First-principles data

Formula, Symmetry, Theory, Result
BiCd2Cl, "R-3m, No. 166", PET-OMAD-S (machine-learned potential), unit-cell volume (hexagonal axes) 322.6 Å³; number of formula units Z 3; volume per atom 26.88 Å³
Sn2Pd3Au2, "C2/m, No. 12", DFT (PBEsol), unit-cell volume 239.1 Å³; number of formula units Z 2
BiCaLiTe, "P4/nmm, No. 129", r2SCAN+rVV10, unit-cell volume (8 atoms) 219.0 Å³
IrSnTe, P21/c, r2SCAN meta-GGA, unit-cell volume (Z = 4) 273.7 Å³
Ga2AlMoSc2, "C2/m, No. 12", PET-OMAD-S (machine-learned potential), unit-cell volume (12 atoms) 206.9 Å³
In2LaCa, "P4/mmm, No. 123", r2SCAN meta-GGA, unit-cell volume 120.2 Å³; number of formula units Z 1
SnZnSb2, "I-42d, No. 122", DFT-LDA, unit-cell volume (Z = 4) 481.0 Å³; volume per atom 30.06 Å³
NbAgO4, "Immm, No. 71", r2SCAN meta-GGA, unit-cell volume (Z = 2) 159.7 Å³